Task: estimate the HSE12s result for WRuCo2 (I-4m2) (remark: doubtful).
Answer: cell volume V 107.9 Å³, number of formula units Z 2 and volume per atom 13.49 Å³

Task: estimate the PBEsol result for CsLuCdS3 (Cmcm).
Answer: cell volume (Z = 4) 648.3 Å³

Q: What does r2SCAN give for ZnNi2Mg2 (Immm)?
A: The unit-cell volume (Z = 2) is 148.6 Å³ and the volume per atom is 14.86 Å³.

Q: What does PBEsol give for Ir4Ru (R-3m)?
A: The cell volume V (hexagonal axes, Z = 3) is 208.6 Å³.

Task: estimate the HSE06 result for 1T-TiTe2 (P-3m1).
Answer: cell volume V 87.90 Å³ and number of formula units Z 1

Task: estimate the PBEsol result for K2SeOF4 (Cmcm).
Answer: volume of the unit cell 509.6 Å³ and number of atoms in the cell 32

Q: What does PET-OMat-S (machine-learned potential) give for PdCu2Sn4 (R-3m)?
A: The conventional cell volume (hexagonal axes) is 441.5 Å³, the number of formula units Z is 3 and the volume per atom is 21.02 Å³.

Task: estimate the SOGGA result for Hg4N2ICl (P63/mmc).
Answer: volume of the conventional unit cell (16 atoms) 430.1 Å³

Q: What does r2SCAN give for Mg2Li3Si5 (P4/mmm)?
A: The conventional cell volume is 152.1 Å³, the number of atoms in the cell is 10 and the volume per atom is 15.21 Å³.

Q: What does PBEsol give for In2CuAgSe4 (I-42m)?
A: The unit cell volume is 409.5 Å³, the number of formula units Z is 2 and the volume per atom is 25.59 Å³.

Task: estimate the PBEsol result for ordered Hg0.125Zn0.875Se (P3m1).
Answer: cell volume 369.5 Å³ and number of atoms in the cell 16

Q: What does SevenNet-l3i5 (machine-learned potential) give for AlInSe3 (R32)?
A: The unit cell volume (hexagonal axes, 30 atoms) is 715.9 Å³ and the volume per atom is 23.86 Å³.

Task: estimate the r2SCAN result for YNi2Ga2B (P4/mmm).
Answer: unit-cell volume 84.60 Å³ and number of formula units Z 1

Q: What does PBEsol give for HgPd5 (C2/m)?
A: The cell volume (12 atoms) is 183.6 Å³ and the volume per atom is 15.30 Å³.

Q: What does HSE06 give for CdZn3Hg2Se6 (P1)?
A: The volume of the conventional unit cell (Z = 1) is 312.5 Å³.

Q: What does HSE06 give for AuCo4Sc (F-43m)?
A: The cell volume V (Z = 4) is 339.8 Å³.